First-principles data

With r2SCAN+rVV10, we obtain for a-As26Ge28Sb15Se31 (remark: a learned potential made the glass) a lattice vibrational entropy at 300 K of 4.80 k_B per atom and a zero-point vibrational energy (ZPVE) of 26.6 meV atom⁻¹.

With PBEsol+DMFT, we obtain for ZnPtCoZr (F-43m) a Sommerfeld parameter γ of 25.532 mJ/(mol K²).

With PET-OMat, harmonic, at constant volume, on a structure that the potential relaxed and DFT didn't, we obtain for ZnCu2V (P4/mmm) a constant-volume heat capacity C_V at 298 K (MLIP, harmonic approximation) of 94.0 J/(mol K).

Calculations on AgCu4(AsO4)3 (C2/c) with r2SCAN yield an isochoric heat capacity C_V at T = 50 K of 80 J/(mol K), an isochoric heat capacity C_V at T = 100 K of 180 J/(mol K), an isochoric heat capacity C_V at T = 200 K of 306 J/(mol K), an isochoric heat capacity C_V at T = 298 K of 376 J/(mol K), an isochoric heat capacity C_V at T = 600 K of 458 J/(mol K) and an isochoric heat capacity C_V at T = 1000 K of 482 J/(mol K).

With r2SCAN, harmonic, at constant volume, we obtain for AuCu3-type In3Sc (Pm-3m) a lattice specific heat at 298 K in the harmonic approximation (r2SCAN) of 97.2 J/(mol K).

Calculations on Ba3Mg7Zn4 (C2/m) with r2SCAN yield an energy above the ground-state hull of 44 meV atom⁻¹, an E_coh of 1.82 eV atom⁻¹, a DOS at the Fermi level of 0.52 per eV per atom, a bare Sommerfeld coefficient of 17.2 mJ/(mol K²) and a theoretical density of 3.71 g/cm³.

With r2SCAN+rVV10, we obtain for Y8GeBi3Te4 (R-3m) an energy above the ground-state hull of 15 meV atom⁻¹, an E_coh of 4.92 eV atom⁻¹, a DOS at the Fermi level of 0.37 per eV per atom, a bare Sommerfeld coefficient of 14.1 mJ/(mol K²), a theoretical density of 6.77 g/cm³ and a ΔE_f with SOC of -1.380 eV atom⁻¹.

With r2SCAN, we obtain for CuPdCa2N (P4/mmm) an energy above the ground-state hull of 94 meV atom⁻¹, an E_coh of 4.00 eV atom⁻¹, a DOS at the Fermi level of 0.08 per eV per atom, a bare Sommerfeld coefficient of 0.90 mJ/(mol K²) and a theoretical density of 4.92 g/cm³.

Calculations on InCuNiHf (F-43m) with PBEsol+DMFT yield a Sommerfeld parameter γ of 4.212 mJ/(mol K²).

With r2SCAN, we obtain for Ba2InIrO6 (Fm-3m) an energy above the ground-state hull of 0.0 meV atom⁻¹, an E_coh of 5.13 eV atom⁻¹, a DOS at the Fermi level of 0.41 per eV per atom, a bare Sommerfeld coefficient of 9.8 mJ/(mol K²), a theoretical density of 8.09 g/cm³ and a ΔE_f with SOC of -2.082 eV atom⁻¹.

Calculations on Ni4CoPt (Pmmm) (on the lattice of MnCoNi4) with PBEsol+DMFT yield a Sommerfeld parameter γ of 98.10 mJ/(mol K²).

Calculations on Bi2GeS4 (Pnma) with r2SCAN+rVV10 yield an isochoric heat capacity C_V at T = 50 K of 64.4 J/(mol K), an isochoric heat capacity C_V at T = 100 K of 116.2 J/(mol K), an isochoric heat capacity C_V at T = 200 K of 154.7 J/(mol K), an isochoric heat capacity C_V at T = 298 K of 165.2 J/(mol K), an isochoric heat capacity C_V at T = 600 K of 172.2 J/(mol K) and an isochoric heat capacity C_V at T = 1000 K of 173.6 J/(mol K).

Calculations on Ba2NiP (R3m) with PBEsol+DMFT yield a Sommerfeld parameter γ of 7.216 mJ/(mol K²).

Calculations on Al3CuIr2Y3 (P-62m) with r2SCAN yield an energy above the ground-state hull of 62 meV atom⁻¹, an E_coh of 5.38 eV atom⁻¹, a DOS at the Fermi level of 0.47 per eV per atom, a bare Sommerfeld coefficient of 9.90 mJ/(mol K²), a theoretical density of 7.79 g/cm³ and a ΔE_f with SOC of -0.780 eV atom⁻¹.

Calculations on ReHoB4 (Pbam) with r2SCAN (remark: 4f levels left out) yield an energy above the ground-state hull of 0.0 meV atom⁻¹, a DOS at the Fermi level of 0.25 per eV per atom, a bare Sommerfeld coefficient of 3.60 mJ/(mol K²), a theoretical density of 10.66 g/cm³ and a ΔE_f with SOC of -0.654 eV atom⁻¹.

Calculations on AgTaHf2 (P4/mmm) with r2SCAN yield an energy above the ground-state hull of 101 meV atom⁻¹, an E_coh of 5.87 eV atom⁻¹, a DOS at the Fermi level of 0.64 per eV per atom, a bare Sommerfeld coefficient of 6.04 mJ/(mol K²), a theoretical density of 13.47 g/cm³ and a ΔE_f with SOC of 0.016 eV atom⁻¹.

With r2SCAN, we obtain for In2ZnCu (Amm2) an energy above the ground-state hull of 99 meV atom⁻¹, an E_coh of 2.51 eV atom⁻¹, a DOS at the Fermi level of 0.29 per eV per atom, a bare Sommerfeld coefficient of 2.68 mJ/(mol K²) and a theoretical density of 7.89 g/cm³.

With r2SCAN, we obtain for AuCuTi4N2 (P-6m2) an energy above the ground-state hull of 103 meV atom⁻¹, an E_coh of 5.56 eV atom⁻¹, a DOS at the Fermi level of 0.35 per eV per atom, a bare Sommerfeld coefficient of 6.72 mJ/(mol K²), a theoretical density of 7.75 g/cm³ and a ΔE_f with SOC of -1.110 eV atom⁻¹.

Calculations on ordered W0.75Mo0.25N (Fmm2) with PBEsol+DMFT yield a Sommerfeld parameter γ of 2.428 mJ/(mol K²).

With PBEsol+DMFT, we obtain for the (101) surface of TiCo5Al4 (P4/mmm) (5.6 Å film) a Sommerfeld parameter γ of 45.38 mJ/(mol K²).

Calculations on Ga3Mn4V2 (P-3m1) with r2SCAN yield an energy above the ground-state hull of 43 meV atom⁻¹, an E_coh of 3.68 eV atom⁻¹, a DOS at the Fermi level of 0.47 per eV per atom, a bare Sommerfeld coefficient of 9.99 mJ/(mol K²) and a theoretical density of 6.96 g/cm³.

With r2SCAN, we obtain for PdDy2Ge6 (Cmce) an energy above the ground-state hull of 0.0 meV atom⁻¹, a DOS at the Fermi level of 0.18 per eV per atom, a bare Sommerfeld coefficient of 3.96 mJ/(mol K²) and a theoretical density of 8.13 g/cm³.

With r2SCAN, we obtain for Al3Ag5 (C2/m) an energy above the ground-state hull of 19 meV atom⁻¹, an E_coh of 3.17 eV atom⁻¹, a DOS at the Fermi level of 0.24 per eV per atom, a bare Sommerfeld coefficient of 4.56 mJ/(mol K²) and a theoretical density of 7.82 g/cm³.

With r2SCAN, we obtain for ordered Cu3Ta0.5Nb0.5Se4 (F-43m) an isochoric heat capacity C_V at T = 50 K of 66.4 J/(mol K), an isochoric heat capacity C_V at T = 100 K of 132.8 J/(mol K), an isochoric heat capacity C_V at T = 200 K of 176.8 J/(mol K), an isochoric heat capacity C_V at T = 298 K of 188.8 J/(mol K), an isochoric heat capacity C_V at T = 600 K of 196.8 J/(mol K) and an isochoric heat capacity C_V at T = 1000 K of 198.4 J/(mol K).

With r2SCAN, we obtain for Ti2Fe2Ru2GaAl (P-4m2) an energy above the ground-state hull of 80 meV atom⁻¹, an E_coh of 5.21 eV atom⁻¹, a DOS at the Fermi level of 0.28 per eV per atom, a bare Sommerfeld coefficient of 5.36 mJ/(mol K²) and a theoretical density of 7.85 g/cm³.

With r2SCAN+rVV10, we obtain for RbAgThSe3 (Cmcm) a 50 K vibrational entropy of 46.8 J/(mol K), a 100 K vibrational entropy of 115.2 J/(mol K), a 200 K vibrational entropy of 206.4 J/(mol K), a 298 K vibrational entropy of 263.4 J/(mol K), a 600 K vibrational entropy of 366.6 J/(mol K) and a 1000 K vibrational entropy of 442.8 J/(mol K).

Calculations on NiSc2Ca (P4/mmm) with PBEsol+DMFT yield a Sommerfeld parameter γ of 11.684 mJ/(mol K²).

With PBEsol+DMFT, we obtain for NbTiO4 (I4_1md) a Sommerfeld parameter γ of 16.878 mJ/(mol K²).

Calculations on NbNiPt5 (P4/mmm) with r2SCAN yield an energy above the ground-state hull of 50 meV atom⁻¹, an E_coh of 6.07 eV atom⁻¹, a DOS at the Fermi level of 0.62 per eV per atom, a bare Sommerfeld coefficient of 10.15 mJ/(mol K²), a theoretical density of 17.19 g/cm³ and a ΔE_f with SOC of -0.403 eV atom⁻¹.

With r2SCAN, we obtain for Mn2Zr2C3 (C2/m) an energy above the ground-state hull of 64 meV atom⁻¹, an E_coh of 6.35 eV atom⁻¹, a DOS at the Fermi level of 0.09 per eV per atom, a bare Sommerfeld coefficient of 1.54 mJ/(mol K²) and a theoretical density of 6.35 g/cm³.

With r2SCAN, we obtain for Ga2SbBi (I-42d) a minimum optical phonon frequency ω_min at the Γ point (imaginary modes negative) of 45.68 cm^-1, an average linear thermal expansion coefficient at 300 K of 6.561 ×10⁻⁶ K⁻¹, a thermodynamic Grüneisen parameter γ_th at 300 K of 0.719, a C_P(T = 300 K) of 96.20 J/(mol K) and a S at 298.15 K of 164.52 J/(mol K).

With r2SCAN, we obtain for AlNi9Mn2 (P4/mmm) an energy above the ground-state hull of 6 meV atom⁻¹, an E_coh of 4.60 eV atom⁻¹, a DOS at the Fermi level of 0.52 per eV per atom, a bare Sommerfeld coefficient of 14.8 mJ/(mol K²) and a theoretical density of 8.30 g/cm³.